First-principles data

crystal	space group	system	method	resistivity times mean free path, ρλ (along c) [10⁻¹⁶ Ω m²]
trigonal BaSi2	P-3m1	at 2 GPa	GGA-PBEsol	24.68
BaAu2B2	I4/mmm	-	r²SCAN	22.45